Compound; Space group; Method; Result
KLaSnSe4; P21; r²SCAN+rVV10; "minimum tin–selenium bond distance d_min 2.48 angstrom; minimum lanthanum–selenium bond distance d_min 3.05 angstrom; minimum potassium–selenium bond distance d_min 3.29 angstrom"
Ti3Fe; Immm; DFT (r2SCAN); minimum titanium–iron bond distance d_min 2.48 angstrom
TaVSe4; C2/m; r²SCAN+rVV10; "minimum vanadium–selenium bond distance d_min 2.53 angstrom; minimum tantalum–selenium bond distance d_min 2.57 angstrom"
CaAlGe; P-6m2; DFT (r2SCAN); "minimum aluminum–germanium bond distance d_min 2.44 angstrom; minimum calcium–aluminum bond distance d_min 3.03 angstrom; minimum calcium–germanium bond distance d_min 3.14 angstrom"
Ru2InSi; P4/mmm; DFT (r2SCAN); "minimum ruthenium–silicon bond distance d_min 2.52 angstrom; minimum ruthenium–indium bond distance d_min 2.81 angstrom"
AuZn2Ga8; C2/m; DFT (r2SCAN); "minimum zinc–gallium bond distance d_min 2.57 angstrom; shortest Ga–Ga bond length 2.60 angstrom; minimum gold–gallium bond distance d_min 2.63 angstrom"
CaY2Ni9; R-3m; DFT (r2SCAN); "shortest Ni–Ni bond length 2.41 angstrom; minimum yttrium–nickel bond distance d_min 2.82 angstrom; minimum calcium–nickel bond distance d_min 2.86 angstrom"
TiCo4In; F-43m; DFT (r2SCAN); "shortest Co–Co bond length 2.39 angstrom; minimum titanium–cobalt bond distance d_min 2.82 angstrom; minimum cobalt–indium bond distance d_min 2.83 angstrom"
V4Ir5Al; P4/mmm; DFT (r2SCAN); "minimum iridium–aluminum bond distance d_min 2.59 angstrom; minimum vanadium–iridium bond distance d_min 2.64 angstrom"
La5PtZn4; P4/mmm; DFT (r2SCAN); "minimum lanthanum–platinum bond distance d_min 3.16 angstrom; minimum lanthanum–zinc bond distance d_min 3.21 angstrom"
Sr2ErCu2GaO7; Ima2; r²SCAN+U; "minimum gallium–oxygen bond distance d_min 1.83 angstrom; minimum copper–oxygen bond distance d_min 1.92 angstrom; minimum erbium–oxygen bond distance d_min 2.29 angstrom; minimum strontium–oxygen bond distance d_min 2.46 angstrom"
GdYAg2Se4; Cmm2; DFT (r2SCAN); "minimum silver–selenium bond distance d_min 2.72 angstrom; minimum yttrium–selenium bond distance d_min 2.86 angstrom; minimum gadolinium–selenium bond distance d_min 2.88 angstrom"
ScNiGa; C2/m; DFT (r2SCAN); "shortest Ni–Ni bond length 2.37 angstrom; minimum nickel–gallium bond distance d_min 2.40 angstrom; minimum scandium–nickel bond distance d_min 2.69 angstrom"
Cu2CrTi3(PO4)6; R3; r²SCAN+U; "minimum phosphorus–oxygen bond distance d_min 1.50 angstrom; minimum titanium–oxygen bond distance d_min 1.88 angstrom; minimum chromium–oxygen bond distance d_min 1.93 angstrom; minimum copper–oxygen bond distance d_min 2.19 angstrom"
ZrFeRhSi2; I-4m2; DFT (r2SCAN); "minimum iron–silicon bond distance d_min 2.33 angstrom; minimum rhodium–silicon bond distance d_min 2.33 angstrom; minimum zirconium–silicon bond distance d_min 2.97 angstrom"
BaCeBS4; P21/m; DFT (r2SCAN); "minimum boron–sulfur bond distance d_min 1.93 angstrom; minimum cerium–sulfur bond distance d_min 2.82 angstrom; minimum barium–sulfur bond distance d_min 3.18 angstrom"